DFT results

compound & space group & system & theory & result \\
\hline
AlPS4 & P-42c, #112 & vacant S site, Δμ at the growth limit of lowest defect ΔH_f & r²SCAN+rVV10 with HSE06 band edges & formation energy (charge 0, Fermi level at VBM) 1.69 eV; formation energy (charge -1, Fermi level at VBM) 4.48 eV; formation energy (charge -2, Fermi level at VBM) 6.99 eV \\
Zn2CdMgTe4 & I-4m2, #119 & - & PBEsol & atomic volume 24.7 Å^3/atom \\